Computed values

r²SCAN shifted to the HSE06 gap gives Al2Ag2GeO6 in No. 12 a refractive index at 589 nm normal to the ab plane of 1.96, a refractive index for 589 nm light polarised parallel to the b-axis of 1.96 and a RI at 589 nm (along a) of 1.97. r²SCAN shifted to the HSE06 gap gives KCN4HO5 in No. 9 a refractive index at 589 nm for light polarized along c of 1.54, an index of refraction for 589 nm light polarized perpendicular to the bc-plane of 1.83 and a refractive index for 589 nm light polarised parallel to the b-axis of 1.83. r²SCAN shifted to the HSE06 gap predicts that Sr3H5F in No. 63 has a RI at 589 nm (along a) of 1.88, a refractive index for 589 nm light polarised parallel to the b-axis of 1.87 and a refractive index at 589 nm for light polarized along c of 1.88. r²SCAN+rVV10 shifted to the HSE06 gap predicts that C2H4AgN3S2 in P21/c has a refractive index at 589 nm at 34° to the c axis of 1.95, an index of refraction at 55° to the a-axis for a wavelength of 589 nm of 2.07 and a refractive index for 589 nm light polarised parallel to the b-axis of 2.10. r²SCAN shifted to the HSE06 gap gives Ag2NaF3 in No. 59 a RI at 589 nm (along a) of 1.80, a refractive index for 589 nm light polarised parallel to the b-axis of 1.79 and a refractive index at 589 nm for light polarized along c of 1.82. r²SCAN+rVV10 shifted to the HSE06 gap gives Ba5Cu2S6 in Pbam a RI at 589 nm (along a) of 2.35, a refractive index for 589 nm light polarised parallel to the b-axis of 2.39 and a refractive index at 589 nm for light polarized along c of 2.43. r²SCAN shifted to the HSE06 gap gives Ba2As6O11 in No. 2 a n (λ = 589 nm, E at 5° to b) of 1.90, an index of refraction at 32° to the a-axis for a wavelength of 589 nm of 1.97 and a refractive index at 589 nm at 19° to the c axis of 2.00. r²SCAN+rVV10 shifted to the HSE06 gap predicts that Rb2GeOSe2 in P-1 has an index of refraction at 34° to the a-axis for a wavelength of 589 nm of 1.83, a refractive index at 589 nm at 43° to the c axis of 1.91 and a n (λ = 589 nm, E at 35° to b) of 2.18. r²SCAN shifted to the HSE06 gap predicts that Al4Gd4O11 in No. 1 has a refractive index at 589 nm at 19° to the c axis of 2.18, a n (λ = 589 nm, E at 36° to b) of 2.20 and an index of refraction at 40° to the a-axis for a wavelength of 589 nm of 2.31. r²SCAN+rVV10 shifted to the HSE06 gap predicts that C8H7N3OS in No. 14 has a refractive index for 589 nm light polarised parallel to the b-axis of 1.90, a refractive index n for 589 nm light polarised almost normal to the a–b plane of 2.05 and an index of refraction at 10° to the a-axis for a wavelength of 589 nm of 2.21. r²SCAN+rVV10 shifted to the HSE06 gap gives CN3SO2F3 in No. 14 an index of refraction at 23° to the a-axis for a wavelength of 589 nm of 1.49, a refractive index for 589 nm light polarised parallel to the b-axis of 1.55 and a refractive index at 589 nm at 40° to the c axis of 1.82. r²SCAN+rVV10 shifted to the HSE06 gap gives Lu2NCl3 in No. 12 an index of refraction at 25° to the a-axis for a wavelength of 589 nm of 2.03, a refractive index for 589 nm light polarised parallel to the b-axis of 2.07 and a refractive index at 589 nm at 55° to the c axis of 2.09. r²SCAN+rVV10 shifted to the HSE06 gap gives UAg2Ba2S5 in No. 12 a RI at 589 nm (along a) of 2.46, a refractive index at 589 nm normal to the ab plane of 2.53 and a refractive index for 589 nm light polarised parallel to the b-axis of 2.79. r²SCAN+U shifted to the HSE06 gap predicts that Rh2FeNa3O6 in No. 12 has a refractive index at 589 nm normal to the ab plane of 2.07, a RI at 589 nm (along a) of 2.46 and a refractive index for 589 nm light polarised parallel to the b-axis of 2.46. r²SCAN+rVV10 shifted to the HSE06 gap predicts that Ba3AsOCl in P21/m has a refractive index at 589 nm at 32° to the c axis of 2.40, an index of refraction at 41° to the a-axis for a wavelength of 589 nm of 2.58 and a refractive index for 589 nm light polarised parallel to the b-axis of 2.89. r²SCAN shifted to the HSE06 gap gives ScCe2Li3Se6 in No. 12 a refractive index at 589 nm normal to the ab plane of 2.27, a RI at 589 nm (along a) of 2.39 and a refractive index for 589 nm light polarised parallel to the b-axis of 2.39.